First-principles data

formula  theory  density of states within about 0.4 eV of the Fermi energy [states/eV per atom]
CsCl-type AlRu  DFT-LDA  0.742